First-principles data

We ran vdW-DF3-opt1 on Bi1 Cl6 Li1 (space group No. 149) and found that its conventional cell volume is 190.5 Å³ and its number of formula units Z is 1.
We ran r2SCAN+rVV10 on SnWO4 (space group Pnna) and found that its conventional cell volume (Z = 4) is 325.0 Å³ and its volume per atom is 13.54 Å³.
When Ag2 Hg1 Se4 Si1 (space group No. 31) is calculated with r2SCANh, the conventional cell volume is 411.4 Å³ and the number of formula units Z is 2.
When Ba2SnTiO6 (space group Amm2) is calculated with MACE-MPA-0 (machine-learned potential), the conventional cell volume is 281.6 Å³, the number of formula units Z is 2 and the volume per atom is 14.08 Å³.
When L10 FePt (space group No. 123) is calculated with revTPSS, the conventional cell volume (2 atoms) is 26.94 Å³.
When CoNiGa2Ge (space group P3m1) is calculated with r2SCAN, the conventional cell volume (Z = 1) is 67.20 Å³.
We ran r2SCAN on Au1 In1 Sc2 Se4 (space group No. 10) and found that its conventional cell volume (Z = 1) is 191.1 Å³.
We ran PET-OMat-S (machine-learned potential) on Ag2 Li1 Na1 Te2 (space group No. 164) and found that its conventional cell volume is 147.6 Å³ and its number of formula units Z is 1.
We ran r2SCAN on Ba1 Cs1 F6 Sb1 (space group No. 143) and found that its conventional cell volume (Z = 1) is 162.8 Å³.
We ran r2SCAN+rVV10 on CaZnBr4 (space group I41/a) and found that its conventional cell volume is 659.5 Å³, its number of formula units Z is 4 and its volume per atom is 27.48 Å³.
We ran PET-MAD-S 1.6 (machine-learned potential) on Ge3 Sn1 Te4 (space group No. 47) and found that its conventional cell volume is 225.0 Å³ and its number of formula units Z is 1.
When CuAlS2 (space group P-4m2) is calculated with r2SCAN+rVV10, the conventional cell volume is 72.60 Å³, the number of formula units Z is 1 and the volume per atom is 18.15 Å³.
We ran PBEsol on hexagonal diamond Si and found that its conventional cell volume is 80.02 Å³ and its number of atoms in the cell is 4.
We ran r2SCAN on In1 Lu3 N4 (space group No. 221) and found that its conventional cell volume (8 atoms) is 106.4 Å³ and its volume per atom is 13.30 Å³.
When Sc6ZnHg2Al3 (space group Cmmm) is calculated with HSE06, the conventional cell volume is 480.6 Å³ and the number of formula units Z is 2.
We ran r2SCAN on In1 Ir1 Ru1 Ti1 (space group No. 216) and found that its conventional cell volume is 248.6 Å³ and its number of atoms in the cell is 16.
We ran PBEsol on ordered NaAlSe0.5S1.5 (space group No. 1) and found that its conventional cell volume is 177.1 Å³, its number of atoms in the cell is 8 and its volume per atom is 22.14 Å³.
When Al1 Mn1 Sc2 (space group No. 123) is calculated with r2SCAN, the conventional cell volume is 77.48 Å³ and the number of formula units Z is 1.
When ordered NaHgTe0.5Se0.5 (space group No. 12) is calculated with PBEsol, the conventional cell volume (24 atoms) is 704.3 Å³ and the volume per atom is 29.35 Å³.
When Gd1 O4 Pa1 (space group No. 123) is calculated with PBE, the conventional cell volume is 79.86 Å³, the number of atoms in the cell is 6 and the volume per atom is 13.31 Å³.
We ran PBEsol on HgGa4Sb4Te (space group Cm) and found that its conventional cell volume is 594.8 Å³ and its number of formula units Z is 2.
When Cu2 Hg1 S4 Si1 (space group No. 31) is calculated with r2SCAN+rVV10, the conventional cell volume is 303.4 Å³, the number of formula units Z is 2 and the volume per atom is 18.96 Å³.
We ran HSE06+D3 on In1 Na1 S2 (space group No. 166) and found that its conventional cell volume (hexagonal axes) is 237.7 Å³ and its number of formula units Z is 3.
When Al1 Bi1 Ga1 Sb1 (space group No. 9) is calculated with PET-MAD-S 1.6 (machine-learned potential), the conventional cell volume is 490.8 Å³, the number of atoms in the cell is 16 and the volume per atom is 30.68 Å³.
When ordered CsMg0.5Cd0.5Br3 (space group No. 225) is calculated with r2SCAN, the conventional cell volume is 1304 Å³ and the number of atoms in the cell is 40.
We ran TM on Ta2NbWO6 (space group R3) and found that its conventional cell volume (hexagonal axes, 30 atoms) is 340.1 Å³.
When Pt1 Zn1 Zr4 (space group No. 12) is calculated with LDA, the conventional cell volume (12 atoms) is 229.3 Å³.
We ran SevenNet-l3i5 (machine-learned potential) on Ti4InO2S (space group P-6m2) and found that its conventional cell volume (8 atoms) is 107.6 Å³.
When As1 Mg2 O12 Sb3 (space group No. 35) is calculated with PBEsol, the conventional cell volume (36 atoms) is 391.0 Å³ and the volume per atom is 10.86 Å³.
When α-WC is calculated with r2SCAN, the conventional cell volume is 20.83 Å³ and the number of formula units Z is 1.
When Ba1 Hf2 O6 Sn1 (space group No. 123) is calculated with PBEsol, the conventional cell volume (Z = 1) is 141.4 Å³.
We ran MACE-MPA-0 (machine-learned potential) on Ge3 N8 Si2 Zr1 (space group No. 6) and found that its conventional cell volume is 178.6 Å³ and its number of formula units Z is 1.